Computed values

compound  space group  case  functional  remark  formation energy at the VBM for charge state +1 [eV]  formation energy at the VBM for charge state 0 [eV]
cubic strontium titanium oxide  Pm$\bar{3}$m  La substitutional on Sr (La$_{\mathrm{Sr}}$), defect formation energy minimized over growth conditions  r²SCAN with HSE06 band edges  further charges may be stable; The perfect crystal gains by a distortion that a defect or a carrier set off in another calculation, so it is probably unstable at 0 K, and these numbers are for the undistorted form  -3.14  0.20